DFT results

Formula; Space group; Functional; Reflectance (450 nm) [%]; Reflectance (550 nm) [%]; Reflectance (633 nm) [%]; Reflectance (650 nm) [%]
Sr4ZnSi3; Pmm2; r2SCAN; 39; 40; 37; 37